First-principles data

Nb₇S₁₂ [C2/m] by PBEsol+DMFT => electronic heat capacity coefficient 54.89 mJ/(mol K²)
ScNbCo₂ [P4/mmm] by PBEsol+DMFT => electronic heat capacity coefficient 17.772 mJ/(mol K²)
YCo₂In [Pmma] by PBEsol+DMFT => electronic heat capacity coefficient 35.852 mJ/(mol K²)
CrSbBi [C2/m], in the unit cell of MoSbBi by PBEsol+DMFT => electronic heat capacity coefficient 13.227 mJ/(mol K²)
La₃RuSn [Pm3̄m], pressure: 2 GPa by PBEsol+DMFT => electronic heat capacity coefficient 6.850 mJ/(mol K²)
vanadium diphosphide (VP2) [C2/m] by PBEsol+DMFT => electronic heat capacity coefficient 0.984 mJ/(mol K²)
Ti4GeC2Bi [P-6m2], (11-20) surface, 4.7 Å film by PBEsol+DMFT => electronic heat capacity coefficient 10.504 mJ/(mol K²)
D022 vanadium trialuminide (VAl3), (110) biaxial strain, ε = +0.5% by PBEsol+DMFT => electronic heat capacity coefficient 3.108 mJ/(mol K²)